Computed values

Ga<sub>2</sub>Th<sub>2</sub>KGe<sub>2</sub>N<sub>2</sub> [R-3m] / r2SCAN+rVV10 / cell volume V (hexagonal axes, Z = 3) 586.2 Å³
PtSnSr<sub>2</sub>O<sub>6</sub> [Fm-3m] / PET-OMAD-S (machine-learned potential) / volume of the unit cell 513.1 Å³ / number of formula units Z 4
aluminum nitride / r2SCAN+D4 / unit cell volume (Z = 2) 41.28 Å³ / volume per atom 10.32 Å³
Cd<sub>3</sub>ZnLi<sub>4</sub>P<sub>4</sub> [P-43m] / PBE / conventional cell volume 220.0 Å³ / number of formula units Z 1 / volume per atom 18.33 Å³
AuBa<sub>2</sub>Sb [Fm-3m] / PBEsol+D3 / volume of the unit cell (Z = 4) 527.7 Å³
Mg<sub>2</sub>CaS<sub>3</sub> [C2/m] / GAM / cell volume V 236.9 Å³ / number of formula units Z 2
ZnCu<sub>2</sub>GeTe<sub>3</sub>S [Cm] / r2SCAN+rVV10 / unit cell volume (Z = 2) 390.8 Å³
CrB-type YGe / BEEF-vdW / unit cell volume (8 atoms) 183.4 Å³
Li<sub>3</sub>PO<sub>2</sub>S<sub>2</sub> [P2<sub>1</sub>] / r2SCAN+rVV10 / unit-cell volume (16 atoms) 225.3 Å³
Al<sub>2</sub>Y<sub>6</sub>C [Fm-3m] / PBEsol / conventional cell volume 881.2 Å³ / number of atoms in the cell 36
RuLi<sub>7</sub>O<sub>6</sub> [R3] / r2SCAN / cell volume V (hexagonal axes) 372.1 Å³ / number of atoms in the cell 42
silver tantalate [Pm-3m] / HSE06 / volume of the conventional unit cell 61.97 Å³ / number of formula units Z 1 / volume per atom 12.39 Å³